PbTeI6 [R3], gap: HSE06, wavelength: 589, thickness: 500 by an independent-particle absorption spectrum with spin-orbit coupling (PBE, with HSE06's shift) -> theoretical height of the onset of absorption above the band gap with spin-orbit coupling 0.09 eV, spread of the onset of absorption between polarisations with spin-orbit coupling 0.00 eV, absorption coefficient at 589 nm with spin-orbit coupling 14.44 per μm, limiting solar efficiency of a film 500 nm thick with spin-orbit coupling 24.8 %, refractive index at 589 nm with spin-orbit coupling 4.40, birefringence at 589 nm with spin-orbit coupling 0.242